Compound & Symmetry & Method & Refractive index at 589 nm (along a) & Refractive index at 589 nm (along b) & Refractive index at 589 nm (along c) \\
\hline
orthorhombic Sm$_3$Si$_2$O$_8$Cl & Pnma & r2SCAN shifted to the HSE06 gap & 1.82 & 1.83 & 1.83 \\